Compound  Space group  System  Method  Remark  Result
monoclinic Fe2Ni5  C2/c, monoclinic  -  r²SCAN  -  formation energy -0.05 eV per atom
monoclinic SnOS  P2/m, monoclinic  -  r2SCAN+rVV10  -  magnetic moment 0.00 μB per atom
monoclinic RhPd8Zn2  C2/m, monoclinic  -  r²SCAN  -  field gradient Vzz (Rh) 1.80 ×10²¹ V/m²; field gradient's asymmetry (Rh) 0.29; field gradient Vzz (Zn) 0.42 ×10²¹ V/m²; field gradient's asymmetry (Zn) 0.39; quadrupole coupling size (Zn) 1.23 MHz; highest NQR line (Zn) 0.357 MHz
cubic LaCo4Sn12  Im-3, cubic  -  r²SCAN  -  sizes of spin moments (with spin-orbit coupling, Co) 0.72 μB
hexagonal ScPtIn  P-62m, hexagonal  -  r²SCAN  -  highest phonon frequency 226 cm-1; mean phonon frequency 131 cm-1; Debye temperature of the mean phonon frequency 252 K; widest phonon gap 0 cm-1; zero point energy 24.4 meV/atom; isochoric specific heat at 298 K 0.203 J/(g K)
Ca2Ag3Al2  C2/m  -  r²SCAN  -  plasma frequency 3.97 eV; rms Fermi velocity 5.55 ×10⁵ m/s; resistivity times mean free path 19.1 ×10⁻¹⁶ Ω m²; lowest plasma frequency 2.45 eV; highest plasma frequency 5.09 eV; resistivity times mean free path along best axis 13.0 ×10⁻¹⁶ Ω m²
cubic HfAu2Al  Fm-3m, cubic  Zn substituting for Au (Zn_Au), on 1 of 16 sublattice sites  r²SCAN  -  density of states within about 0.4 eV of the Fermi level 0.290 states/eV per atom
tetragonal Ta2MoGa  P4/mmm, tetragonal  -  r²SCAN  -  formation energy -0.20 eV per atom
orthorhombic CuAuIn  Imma, orthorhombic  -  r²SCAN  -  field gradient Vzz (Cu) -5.75 ×10²¹ V/m²; field gradient's asymmetry (Cu) 0.31; quadrupole coupling size (Cu) 30.6 MHz; highest NQR line (Cu) 15.5 MHz; field gradient Vzz (In) -1.85 ×10²¹ V/m²
HgS2O7  P21/c  -  r²SCAN  without LO-TO splitting  highest zone-center phonon 1298 cm⁻¹
tetragonal BaLaMn2O5  P4/mmm, tetragonal  -  r²SCAN  -  Neel temperature 511 K; mean field temperature 711 K; Curie Weiss temperature -59 K; magnon bandwidth 120 meV; fastest magnon speed 29 km/s; slowest magnon speed 20 km/s
monoclinic MgPtAu2O4  P2/m, monoclinic  -  r2SCAN + spin-orbit coupling  The undoped crystal's own electrons and holes change the coefficient by 10 μV/K or more up to 10¹⁹ per cm³ at 300 K, up to 10¹⁹ at 600 K and up to 10²⁰ at 900 K, and the second set's often at heavier doping and lower temperature too. Those values hang on the gap, and on giving electrons and holes the same relaxation time. r2SCAN usually makes a gap too narrow. HSE06 gives these bands a gap of 0.75 eV  undoped conductivity over relaxation time (best conducting, 300 K) 0.48 ×10¹⁸ per Ω m s; undoped conductivity over relaxation time (best conducting, 600 K) 3.5 ×10¹⁸ per Ω m s; undoped conductivity over relaxation time (best conducting, 900 K) 8.6 ×10¹⁸ per Ω m s; undoped conductivity over relaxation time (second, 300 K) 0.22 ×10¹⁸ per Ω m s; undoped conductivity over relaxation time (second, 600 K) 1.5 ×10¹⁸ per Ω m s; undoped conductivity over relaxation time (second, 900 K) 3.5 ×10¹⁸ per Ω m s
orthorhombic CsTl4I5  Immm, orthorhombic  -  GGA-PBEsol  doubtful  hole mass (harmonic mean over directions) 0.579 m_e
monoclinic CoPdSe4  P2_1/c, monoclinic  -  r²SCAN  -  states at the Fermi level per eV per atom of its element (Co 3d) 0.45; states at the Fermi level per eV per atom of its element (Pd 4d) 0.68; states at the Fermi level per eV per atom of its element (Se 4p) 0.36
rhombohedral ZrNb3(PO4)6  R3, rhombohedral  (10-14) face, Nb2O4 termination above O, from the bulk band edges  r²SCAN  -  surface electron affinity 5.14 eV
Cs2AgTaTe4  Fddd  -  r2SCAN+rVV10  -  density 5.50 g/cm³; cohesive energy 3.68 eV/atom
CaYPuO6  P-31c  -  r2SCAN+U  -  field gradient Vzz (Ca) 1.29 ×10²¹ V/m²; field gradient's asymmetry (Ca) 0.00; quadrupole coupling size (Ca) 1.28 MHz; highest NQR line (Ca) 0.274 MHz; field gradient Vzz (Y) 9.30 ×10²¹ V/m²; field gradient's asymmetry (Y) 0.00
Zn2GeSe4  I-42m  neutral Zn vacancy, Zn-rich  r2SCAN+rVV10  -  formation energy 3.49 eV
monoclinic C8H12Cl3N5Os  C2/c, monoclinic  -  r2SCAN+rVV10  -  cohesive energy with spin-orbit coupling 4.49 eV/atom
a-SiO2-CaO (molar ratio 85:15)  -  -  r2SCAN+rVV10  a learned potential made the glass  mean Born charge (Ca) 2.32 e; mean Born charge (O) -1.65 e; mean Born charge (Si) 3.20 e
monoclinic Cu2ZnGeTe3S  Cm, monoclinic  -  r²SCAN  -  lowest optical phonon at the zone centre (negative if imaginary) 59.29 cm⁻¹
orthorhombic MnFeGe  Pmmn, orthorhombic  -  rev-vdW-DF2+SOC  -  magnetic moment 1.64 μB per atom
monoclinic IrZn13  C2/m, monoclinic  -  r²SCAN  -  shear modulus 47.3 GPa; Young's modulus 124 GPa; Poisson ratio 0.31; density 8.63 g/cm³; hydrostatic bulk modulus 108 GPa; universal anisotropy index 0.57
rhombohedral SrAg4Sb2  R-3m, rhombohedral  uniaxial strain ∥ [11-20]: +3%, transverse dimensions constant  GGA-PBEsol  -  calculated band gap 0.00 eV
rhombohedral MgCd2PuO6  R3, rhombohedral  -  r2SCAN+U  -  calculated least direct gap 1.42 eV
a-Al2O3-SrO-SiO2 (molar ratio 25.8:37.7:36.5)  -  -  a learned potential  -  density 3.221 g/cm³; number density 69.720 atoms/nm³; mean coordination of the cations 4.934
hexagonal SmCrGe3  P6_3/mmc, hexagonal  -  r²SCAN  -  elastic constant (C11) 178 GPa; elastic constant (C12) 73.4 GPa; elastic constant (C13) 35.4 GPa; elastic constant (C33) 134 GPa; elastic constant (C44) 45.5 GPa
Li2BaMg2Ga2  R-3m  -  GGA-PBEsol  -  lowest optical phonon at the zone centre (negative if imaginary) 63.87 cm⁻¹; resistivity from phonons at 300 K (in the basal plane) 36.65 μΩ cm; resistivity from phonons at 300 K (along c) 109.7 μΩ cm; electron-phonon coupling constant λ 0.643; electrons' mean free path at 300 K 4.163 nm
rhombohedral YCu2ScO4  R-3m, rhombohedral  -  r²SCAN  -  density-of-states mass of the electrons 2.02 mₑ; density-of-states mass of the holes 15.56 mₑ; mean hole mass in r2SCAN 2.90 mₑ; electrons' least distance to the next band, among the states near their edge 0.68 eV; electron mass in the lightest direction 0.78 mₑ; electron mass in the heaviest direction 1.04 mₑ
rhombohedral Ag6NiF12  R-3, rhombohedral  -  r2SCAN+U  -  density 5.78 g/cm³
monoclinic Ag3MgF7  C2/m, monoclinic  -  r²SCAN  -  formation energy -1.91 eV per atom
monoclinic BaSrCa2Te4  P2/m, monoclinic  -  r2SCAN+rVV10 and r2SCAN  -  strongest infrared line 119 cm-1; strongest infrared line's intensity 371 km/mol; total infrared intensity 1671 km/mol; highest polar longitudinal frequency 212 cm-1